zinc-blende CoSe
functional: r2SCAN+rVV10
magnetic moment per formula unit: 0.00 μB

NaZr6Ti3Nb6N12S6 (space group P-62m)
functional: DFT (r2SCAN)
magnetic moment: 0.00 μB/formula unit

Th$_2$GeN$_2$Se$_2$ (space group R$\bar{3}$m, #166)
functional: r2SCAN+rVV10
magnetic moment per formula unit: 0.00 μB

EuCa$_2$Sn$_4$ (space group Immm, #71)
functional: BLYP+U
remark: another spin order may be lower
magnetic moment per formula unit: 7.10 μB

CsGdO$_2$ (space group P6$_3$/mmc, #194)
functional: PBEsol+SOC
remark: other calculations of this phase find no net moment
magnetic moment per formula unit: 6.95 μB

Ca$_2$LaMoO$_6$ (space group P2$_1$/c, #14)
functional: r2SCAN+U
total magnetic moment per formula unit: 1.0 μB

TiHf$_2$NbO$_8$ (space group Cmm2, #35)
functional: DFT-PBEsol
remark: another spin order may be lower
total magnetic moment per formula unit: 0.98 μB

LiAlSi2P4 (space group I-4)
functional: hybrid DFT (HSE06)
net magnetic moment: 0.00 μB/formula unit

Ti$_5$NiN (space group Pnma, #62)
functional: DFT (r2SCAN)
total magnetic moment: 0.00 μB per formula unit

Mn$_5$Se$_4$S (space group R$\bar{3}$m, #166)
functional: r2SCAN+rVV10
total magnetic moment per formula unit: 0.00 μB

Na$_2$IrB (space group Immm, #71)
functional: DFT (r2SCAN)
net moment: 0.00 μB/formula unit

CaTiCo$_{10}$ (space group P6/mmm, #191)
functional: DFT-PBE
remark: doubtful; another spin order may be lower
magnetic moment per formula unit: 14.63 μB

LiCoBr2F (space group C2/m)
functional: r2SCAN+U
net moment: 0.00 μB/formula unit

LiCoGe (space group P4/nmm)
functional: DFT (r2SCAN)
magnetic moment per formula unit: 0.00 μB

CsLi$_2$(OH)$_3$ (space group Cmcm, #63)
functional: DFT (r2SCAN)
total magnetic moment: 0.00 μB per formula unit

Rh$_2$CuSb (space group Fm$\bar{3}$m, #225)
functional: r2SCAN+rVV10
net magnetic moment: 0.21 μB/formula unit

LaCeTiAlO$_6$ (space group R3, #146)
functional: PBEsol+SOC
remark: another spin order may be lower
total spin moment: 1.96 μB per formula unit

UPtIn (space group P-62m)
functional: DFT (r2SCAN)
remark: other calculations of this phase find no net moment
net magnetic moment: 2.47 μB per formula unit

TmZrNi$_8$As$_4$ (space group Cmmm, #65)
functional: DFT (r2SCAN)
remark: 4f moments left out
net magnetic moment: 0.00 μB/formula unit

La$_3$Fe$_2$B$_2$N$_3$ (space group I4/mmm, #139)
functional: DFT (r2SCAN)
magnetic moment per formula unit: 2.96 μB

Ti4CN3 (space group R-3m)
functional: r2SCAN+rVV10
net magnetic moment: 0.00 μB/formula unit

Zr$_2$Mn$_3$Ni (space group R$\bar{3}$m, #166)
functional: DFT (r2SCAN)
magnetic moment: 7.37 μB per formula unit

K$_3$CuO$_2$ (space group P4$_1$2$_1$2, #92)
functional: r2SCAN+U
magnetic moment per formula unit: 0.00 μB

Tl$_3$Sc$_5$O$_{12}$ (space group R3, #146)
functional: DFT (r2SCAN)
total magnetic moment: 0.00 μB per formula unit